First-principles data

| Compound | Space group | Method | Result |
|---|---|---|---|
| monoclinic CuLaCsCl₅ | C2/c, no. 15 | r2SCAN + spin-orbit coupling | valence spin splitting 0.00 meV; valence spin splitting coefficient α 0.00 eV Å; conduction spin splitting 0.00 meV; conduction spin splitting coefficient α 0.00 eV Å |
| orthorhombic SnAuYS₃ | Pnma, no. 62 | r2SCAN + spin-orbit coupling | valence spin splitting 0.00 meV; valence spin splitting coefficient α 0.00 eV Å; conduction spin splitting 0.00 meV; conduction spin splitting coefficient α 0.00 eV Å |
| rhombohedral HgPbAg₂Br₆ | R3, no. 146 | r2SCAN + spin-orbit coupling | valence spin splitting 10 meV; valence spin splitting coefficient α 0.07 eV Å; conduction spin splitting 10 meV; conduction spin splitting coefficient α 0.18 eV Å |
| monoclinic C₁₀H₁₂Cl₂N₂Si | C2/c, no. 15 | r2SCAN + spin-orbit coupling | valence spin splitting 0.00 meV; valence spin splitting coefficient α 0.00 eV Å; conduction spin splitting 0.00 meV; conduction spin splitting coefficient α 0.00 eV Å |
| Sr6AsP2N | P21/c | r2SCAN + spin-orbit coupling | valence spin splitting 0.00 meV; valence spin splitting coefficient α 0.00 eV Å; conduction spin splitting 0.00 meV; conduction spin splitting coefficient α 0.00 eV Å |
| monoclinic C₁₀H₁₂O₄ | P2₁, no. 4 | r2SCAN + spin-orbit coupling | valence spin splitting 0.00 meV; conduction spin splitting 1 meV |
| Cs2BaIn2Br6 | C2/m | r2SCAN + spin-orbit coupling | valence spin splitting 0.00 meV; valence spin splitting coefficient α 0.00 eV Å; conduction spin splitting 0.00 meV; conduction spin splitting coefficient α 0.00 eV Å |
| monoclinic TiPaO₄Cl | C2/m, no. 12 | r2SCAN + spin-orbit coupling | valence spin splitting 0.00 meV; valence spin splitting coefficient α 0.00 eV Å; conduction spin splitting 0.00 meV; conduction spin splitting coefficient α 0.00 eV Å |